Simulation summary

Formula, Symmetry, Method, Remark, Result
triclinic C2N2O5Zr2, #2, r2SCAN+rVV10, -, conventional cell volume 176.1 Å³; number of formula units Z 1
trigonal AlGaInP3, #156, DFT-PBEsol, -, volume of the unit cell (Z = 1) 131.5 Å³
rhombohedral Cs2F12NpZn3, #166, DFT (r2SCAN), -, "volume of the conventional unit cell (hexagonal axes, Z = 3) 939.1 Å³"
Ti2Co2Ag, Immm, DFT-PBEsol, -, cell volume 139.1 Å³; number of formula units Z 2
MgBeC, P4/nmm, DFT (r2SCAN), -, volume of the unit cell (6 atoms) 54.36 Å³
pyrite-type MnS2, -, DFT (r2SCAN), -, cell volume (Z = 4) 222.1 Å³
rhombohedral C3Ti2V2, #166, PET-OMat-S (machine-learned potential), -, "cell volume V (hexagonal axes, 21 atoms) 225.2 Å³"
cubic BaBiNaO6Zr, #216, MACE-MPA-0 (machine-learned potential), -, cell volume 602.7 Å³; number of atoms in the cell 40; volume per atom 15.07 Å³
NaRhGeO4, Pmmn, DFT (r2SCAN), -, unit-cell volume 338.8 Å³; number of formula units Z 4
LiErF4, I41/a, DFT (r2SCAN), -, unit cell volume (Z = 4) 277.2 Å³
monoclinic Li7Ni3O10, #12, r2SCAN+U, -, volume of the unit cell (40 atoms) 315.6 Å³
trigonal Ce2GdO3, #164, DFT-PBEsol, -, cell volume (6 atoms) 87.62 Å³
orthorhombic AlBeRh, #62, DFT (r2SCAN), -, cell volume 142.7 Å³; number of formula units Z 4
monoclinic As3I3Te2W4, #6, PBE+D3(BJ), -, cell volume (12 atoms) 275.8 Å³; volume per atom 22.98 Å³
orthorhombic CLaPRu2, #63, DFT (r2SCAN), -, unit cell volume 312.4 Å³; number of atoms in the cell 20
Mg2GeO4, Imma, DFT (r2SCAN), -, volume of the conventional unit cell (28 atoms) 288.4 Å³; volume per atom 10.30 Å³
BaMn2Pb2, Fmmm, hybrid DFT (HSE06), -, unit cell volume 589.1 Å³; number of atoms in the cell 20
monoclinic CrCuO5S, #12, PBE+U, -, unit cell volume 403.5 Å³; number of formula units Z 4
MnIr2Zn, Fm-3m, DFT (r2SCAN), not the ground state, cell volume V (Z = 4) 217.1 Å³
monoclinic Hf2In5Ni2Zr2, #10, DFT-PBE, -, cell volume V 224.4 Å³; number of atoms in the cell 11; volume per atom 20.40 Å³
Fr2NbSeBr5, I4mm, PET-MAD-S 1.6+D3(BJ) (machine-learned potential), -, conventional cell volume (Z = 2) 620.3 Å³; volume per atom 34.46 Å³
gamma-InSe, #160, r2SCAN+D3(BJ), -, unit cell volume (hexagonal axes) 354.7 Å³; number of atoms in the cell 12
Al5P2As2Sb, I-4m2, MACE-MPA-0 (machine-learned potential), -, conventional cell volume (20 atoms) 465.4 Å³; volume per atom 23.27 Å³
MoNi2Ga, P4/mmm, DFT (r2SCAN), -, conventional cell volume (Z = 1) 49.55 Å³; volume per atom 12.39 Å³
monoclinic Co2Cu2FePt4, #8, EAM (force field), -, unit cell volume (18 atoms) 226.7 Å³
cubic Li2NaPb, #225, DFT (LDA), -, unit cell volume 318.9 Å³; number of atoms in the cell 16
orthorhombic AgRb2Se4V, #70, r2SCAN+rVV10, -, cell volume (64 atoms) 2724 Å³
Rb2PtTeO5, P21/m, DFT (r2SCAN), -, unit cell volume (18 atoms) 345.1 Å³
rhombohedral InNaO2, #166, DFT-PBE, -, cell volume V (hexagonal axes) 154.8 Å³; number of formula units Z 3
monoclinic AuCl2CuS4, #5, vdW-DF3-opt2, -, cell volume (Z = 2) 372.4 Å³
tetragonal Al4Ni3Ru, #123, PET-OMat-S (machine-learned potential), -, cell volume (8 atoms) 99.70 Å³
tetragonal Cu3Hf2Pd, #99, r2SCAN+D3(BJ)+SOC, -, volume of the unit cell (6 atoms) 90.70 Å³